compound & space group & functional & result \\
\hline
MnTi3Sn2(PO4)6 & #146 & r2SCAN+U & electric field gradient V_zz at Mn 1.49 ×10²¹ V/m²; (V_xx − V_yy)/V_zz at the Mn site 0.00; magnitude of C_Q(Mn) 11.9 MHz; highest nuclear quadrupole resonance frequency of manganese 3.57 MHz \\
LaRu2SiP & I4mm & DFT-r2SCAN & electric field gradient V_zz at La -11.5 ×10²¹ V/m²; (V_xx − V_yy)/V_zz at the La site 0.00; magnitude of C_Q(La) 57.5 MHz; highest nuclear quadrupole resonance frequency of lanthanum 12.3 MHz; electric field gradient V_zz at Ru 2.65 ×10²¹ V/m²; (V_xx − V_yy)/V_zz at the Ru site 0.28 \\
Rh3Pd & #123 & DFT-r2SCAN & electric field gradient V_zz at Pd 1.75 ×10²¹ V/m²; (V_xx − V_yy)/V_zz at the Pd site 0.00; magnitude of C_Q(Pd) 28.0 MHz; highest nuclear quadrupole resonance frequency of palladium 8.40 MHz \\
MnPd7Sb2 & #139 & DFT-r2SCAN & electric field gradient V_zz at Mn -0.14 ×10²¹ V/m²; (V_xx − V_yy)/V_zz at the Mn site 0.00; magnitude of C_Q(Mn) 1.15 MHz; highest nuclear quadrupole resonance frequency of manganese 0.344 MHz; electric field gradient V_zz at Sb -7.94 ×10²¹ V/m²; (V_xx − V_yy)/V_zz at the Sb site 0.00 \\
Y2Zr4Al3N3 & #15 & DFT-r2SCAN & electric field gradient V_zz at Y 5.12 ×10²¹ V/m²; (V_xx − V_yy)/V_zz at the Y site 0.09 \\
CsZnPuCl6 & #149 & r2SCAN+U & electric field gradient V_zz at Cs -5.50 ×10²¹ V/m²; (V_xx − V_yy)/V_zz at the Cs site 0.06; magnitude of C_Q(Cs) 0.456 MHz; highest nuclear quadrupole resonance frequency of cesium 0.098 MHz; electric field gradient V_zz at Zn -0.40 ×10²¹ V/m²; (V_xx − V_yy)/V_zz at the Zn site 0.71 \\
La2TaN3 & #15 & DFT-r2SCAN & electric field gradient V_zz at Ta -21.6 ×10²¹ V/m²; (V_xx − V_yy)/V_zz at the Ta site 0.57; magnitude of C_Q(Ta) 1653 MHz; highest nuclear quadrupole resonance frequency of tantalum 342 MHz \\
Cs2AcNpSe4 & #10 & r2SCAN+rVV10 & electric field gradient V_zz at Ac 13.1 ×10²¹ V/m²; (V_xx − V_yy)/V_zz at the Ac site 0.40 \\